compound & space group & method & volume of the unit cell (36 atoms) [Å³] \\
\hline
monoclinic Zr₂SiO₆ & No. 14 & DFT (r2SCAN) & 379.1 \\